Calculated properties

r2SCAN meta-GGA run on Ca2Pt2In3Ge (Cm, no. 8) finished: absorption of a small sphere in water (400 to 700 nm) = 18 μm²/μm³, absorption of a small sphere in water (700 to 1350 nm) = 6.2 μm²/μm³
r2SCAN meta-GGA run on NbV3Ru2 (Cmmm, no. 65) finished: absorption of a small sphere in water (400 to 700 nm) = 7.9 μm²/μm³, absorption of a small sphere in water (700 to 1350 nm) = 3.0 μm²/μm³
r2SCAN meta-GGA run on Sc5Pt4Cu (P4/mmm, no. 123) finished: absorption of a small sphere in water (400 to 700 nm) = 32 μm²/μm³, absorption of a small sphere in water (700 to 1350 nm) = 5.0 μm²/μm³
r2SCAN meta-GGA run on Mg8CuZn4 (I4/m, no. 87) finished: absorption of a small sphere in water (400 to 700 nm) = 5.9 μm²/μm³, absorption of a small sphere in water (700 to 1350 nm) = 1.1 μm²/μm³
r2SCAN+rVV10 run on BaSrIrSi (R3m, no. 160) finished: absorption of a small sphere in water (400 to 700 nm) = 28 μm²/μm³, absorption of a small sphere in water (700 to 1350 nm) = 9.3 μm²/μm³
r2SCAN meta-GGA run on Sr2Pt4CuSb3 (P-4m2, no. 115) finished: absorption of a small sphere in water (400 to 700 nm) = 21 μm²/μm³, absorption of a small sphere in water (700 to 1350 nm) = 8.5 μm²/μm³
r2SCAN meta-GGA run on MgRh5Al4 (P4/mmm, no. 123) finished: absorption of a small sphere in water (400 to 700 nm) = 18 μm²/μm³, absorption of a small sphere in water (700 to 1350 nm) = 6.1 μm²/μm³
r2SCAN meta-GGA run on InCr2S4 (Fd-3m, no. 227) finished: absorption of a small sphere in water (400 to 700 nm) = 7.5 μm²/μm³, absorption of a small sphere in water (700 to 1350 nm) = 12 μm²/μm³
r2SCAN meta-GGA run on Gd3Rh2Ag (P4/mmm, no. 123) finished: absorption of a small sphere in water (400 to 700 nm) = 20 μm²/μm³, absorption of a small sphere in water (700 to 1350 nm) = 6.9 μm²/μm³
r2SCAN meta-GGA run on BaPt2ZnGa (I-4m2, no. 119) finished: absorption of a small sphere in water (400 to 700 nm) = 20 μm²/μm³, absorption of a small sphere in water (700 to 1350 nm) = 6.6 μm²/μm³
r2SCAN meta-GGA run on Pd2SbTe2 (C2/m, no. 12) finished: absorption of a small sphere in water (400 to 700 nm) = 15 μm²/μm³, absorption of a small sphere in water (700 to 1350 nm) = 3.7 μm²/μm³
r2SCAN meta-GGA run on SrPd8Zn4 (I4/mmm, no. 139) finished: absorption of a small sphere in water (400 to 700 nm) = 18 μm²/μm³, absorption of a small sphere in water (700 to 1350 nm) = 6.1 μm²/μm³
r2SCAN meta-GGA run on Tm5Ru2 (C2/c) finished: absorption of a small sphere in water (400 to 700 nm) = 13 μm²/μm³, absorption of a small sphere in water (700 to 1350 nm) = 5.5 μm²/μm³
r2SCAN+rVV10 run on Yb2CdSb2 (Cmc2_1, no. 36) finished: absorption of a small sphere in water (400 to 700 nm) = 6.3 μm²/μm³, absorption of a small sphere in water (700 to 1350 nm) = 4.8 μm²/μm³
r2SCAN meta-GGA run on Ti2IrPt (P4/mmm) finished: absorption of a small sphere in water (400 to 700 nm) = 11 μm²/μm³, absorption of a small sphere in water (700 to 1350 nm) = 5.1 μm²/μm³
r2SCAN meta-GGA run on hcp Li finished: absorption of a small sphere in water (400 to 700 nm) = 70 μm²/μm³, absorption of a small sphere in water (700 to 1350 nm) = 2.0 μm²/μm³
r2SCAN meta-GGA run on Y2ScP2 (P4/mbm) finished: absorption of a small sphere in water (400 to 700 nm) = 12 μm²/μm³, absorption of a small sphere in water (700 to 1350 nm) = 6.9 μm²/μm³
r2SCAN meta-GGA run on Cu3GeSe4 (I-42m, no. 121) finished: absorption of a small sphere in water (400 to 700 nm) = 12 μm²/μm³, absorption of a small sphere in water (700 to 1350 nm) = 13 μm²/μm³
r2SCAN meta-GGA run on LaMg3Ni2 (C2/m) finished: absorption of a small sphere in water (400 to 700 nm) = 17 μm²/μm³, absorption of a small sphere in water (700 to 1350 nm) = 5.3 μm²/μm³
r2SCAN meta-GGA run on Sc7Au3N2 (Cmmm, no. 65) finished: absorption of a small sphere in water (400 to 700 nm) = 19 μm²/μm³, absorption of a small sphere in water (700 to 1350 nm) = 7.1 μm²/μm³
r2SCAN meta-GGA run on ThIr2Si2 (P4/nmm) finished: absorption of a small sphere in water (400 to 700 nm) = 12 μm²/μm³, absorption of a small sphere in water (700 to 1350 nm) = 6.3 μm²/μm³
r2SCAN meta-GGA run on Sr2Rh2Al (Immm, no. 71) finished: absorption of a small sphere in water (400 to 700 nm) = 21 μm²/μm³, absorption of a small sphere in water (700 to 1350 nm) = 7.9 μm²/μm³
r2SCAN meta-GGA run on Ba2Ag2Zn15 (R-3m, no. 166) finished: absorption of a small sphere in water (400 to 700 nm) = 12 μm²/μm³, absorption of a small sphere in water (700 to 1350 nm) = 3.2 μm²/μm³
r2SCAN+rVV10 run on MoHS (P21/m) finished: absorption of a small sphere in water (400 to 700 nm) = 8.3 μm²/μm³, absorption of a small sphere in water (700 to 1350 nm) = 6.3 μm²/μm³
r2SCAN+rVV10 run on ordered ThSb0.8As0.2 (R-3m, no. 166) finished: absorption of a small sphere in water (400 to 700 nm) = 9.8 μm²/μm³, absorption of a small sphere in water (700 to 1350 nm) = 16 μm²/μm³
r2SCAN meta-GGA run on HfIrPt2 (P4/mmm, no. 123) finished: absorption of a small sphere in water (400 to 700 nm) = 7.4 μm²/μm³, absorption of a small sphere in water (700 to 1350 nm) = 4.1 μm²/μm³
r2SCAN meta-GGA run on LaPd (Pnma, no. 62) finished: absorption of a small sphere in water (400 to 700 nm) = 18 μm²/μm³, absorption of a small sphere in water (700 to 1350 nm) = 6.7 μm²/μm³
r2SCAN meta-GGA run on Y2RuGa (P4/mmm, no. 123) finished: absorption of a small sphere in water (400 to 700 nm) = 15 μm²/μm³, absorption of a small sphere in water (700 to 1350 nm) = 7.0 μm²/μm³
r2SCAN meta-GGA run on Sc2AuSn (I4/mmm, no. 139) finished: absorption of a small sphere in water (400 to 700 nm) = 15 μm²/μm³, absorption of a small sphere in water (700 to 1350 nm) = 9.9 μm²/μm³
r2SCAN meta-GGA run on ordered CaCu2In0.5Ga1.5 (P-4m2, no. 115) finished: absorption of a small sphere in water (400 to 700 nm) = 28 μm²/μm³, absorption of a small sphere in water (700 to 1350 nm) = 3.8 μm²/μm³
r2SCAN meta-GGA run on CaCo2BP (I4mm, no. 107) finished: absorption of a small sphere in water (400 to 700 nm) = 20 μm²/μm³, absorption of a small sphere in water (700 to 1350 nm) = 5.9 μm²/μm³
r2SCAN meta-GGA run on Ca3Zn3Si (C2/m, no. 12) finished: absorption of a small sphere in water (400 to 700 nm) = 21 μm²/μm³, absorption of a small sphere in water (700 to 1350 nm) = 7.3 μm²/μm³